Ba6Al4(B6O13)(B6O14)(BO3)2 (P-1), structure from r2SCAN relaxation
functional: r2SCAN with independent particles and HSE06's gap, where absorption reaches 1 per μm
calculated optical band gap energy: 7.39 eV